Calculated properties

rutile GeO2 in P4_2/mnm, #136 / r²SCAN / crystallographic density D_x 6.22 g cm⁻³ / energy relative to competing phases -472 meV per atom / cohesive energy per atom 5.00 eV atom⁻¹ [measured: density = 6.28 g/cm³ (argutite, from X-ray cell), cohesive energy = 340.9 kcal/mol (rutile)]
monoclinic AlSb in Cm, #8 / r²SCAN+rVV10 / crystallographic density D_x 4.05 g cm⁻³ / energy relative to competing phases 170 meV per atom / cohesive energy per atom 3.34 eV atom⁻¹ [measured: AlSb (F-43m): cohesive energy = 652 kJ/mol (heats of formation); AlSb (cubic, F-43m): density = 4.26 g/cm³ (298 K)]
trigonal La2InGaC2O2 in P3m1, #156 / PBEsol / crystallographic density D_x 6.607 g cm⁻³ / mean NN distance 2.179 Å / unit-cell edge length a 3.736 Å / length of lattice vector c 10.78 Å / mean La-site bond distance (CN = 6) 2.542 Å
amorphous Sb14Sn10Te76 / r²SCAN+rVV10 (remark: a learned potential made the glass) / dens. 5.907 g cm⁻³ / Young's modulus (Y) 21.718 GPa / mean coordination 2.650 / mean bond distance 2.924 Å / ΔE_form 0.016 eV atom⁻¹
cubic Sc4C3 in I-43d, #220 / r²SCAN+rVV10 / crystallographic density D_x 3.87 g cm⁻³ / energy relative to competing phases -57 meV per atom / cohesive energy per atom 6.38 eV atom⁻¹
TiNiH3 in Cmcm / r²SCAN / crystallographic density D_x 5.36 g cm⁻³ / energy relative to competing phases -11 meV per atom / cohesive energy per atom 3.61 eV atom⁻¹ / DOS at the Fermi level 0.32 per eV per atom
Cs2PbGe in C2 / r²SCAN+rVV10 / crystallographic density D_x 5.15 g cm⁻³ / energy relative to competing phases 22 meV per atom / cohesive energy per atom 2.53 eV atom⁻¹
rhombohedral NiPd5 in R32, #155 / r²SCAN / crystallographic density D_x 11.3 g cm⁻³
theta-Al2O3 in C2/m, #12 / r²SCAN / crystallographic density D_x 3.62 g cm⁻³ / energy relative to competing phases 21 meV per atom / cohesive energy per atom 6.43 eV atom⁻¹ [measured: density = 3.56 g/cm³ (θ, 293 K); Al2O3 (phase not stated): cohesive energy = 734.05 kcal/mol (enthalpy of atomisation at 298.15 K)]
tetragonal Pb3O2(OH)2 in I-4, #82 / vdW-DF-cx / crystallographic density D_x 6.27 g cm⁻³ / energy relative to competing phases 39 meV per atom [measured: Pb3O2(OH)2 (P-421c): density = 7.41 g/cm³]
trigonal Mg2Ti(CN2)N2 in P-3m1, #164 / r²SCAN+rVV10 / crystallographic density D_x 3.44 g cm⁻³ / energy relative to competing phases 33 meV per atom / cohesive energy per atom 5.61 eV atom⁻¹
CaSn(BO3)2 in R-3 / r²SCAN / crystallographic density D_x 4.17 g cm⁻³ / energy relative to competing phases -16 meV per atom / cohesive energy per atom 6.11 eV atom⁻¹ [measured: density = 4.2 g/cm³ (nordenskiöldine, dolomite type, natural mineral)]
arsenopyrite-type RuSbTe / r²SCAN / crystallographic density D_x 8.64 g cm⁻³ / energy relative to competing phases -37 meV per atom / cohesive energy per atom 4.08 eV atom⁻¹ [measured: density = 8.87 g/cm³ (arsenopyrite type, 298 K, X-ray density)]
orthorhombic PbO in Cmcm, #63 / r²SCAN+rVV10 (remark: elastically unstable) / crystallographic density D_x 9.70 g cm⁻³ [measured: PbO (phase not stated): density = 9.5 g/cm³ (given as relative density)]
Ba2Ca3Cu4HgO10 in P4/mmm / r²SCAN+U / crystallographic density D_x 5.88 g cm⁻³ / energy relative to competing phases 6 meV per atom
fcc Ca in Fm-3m / r²SCAN / crystallographic density D_x 1.54 g cm⁻³ / DOS at the Fermi level 1.245 per eV per atom [measured: density = 1.54 g/cm³ (cubic)]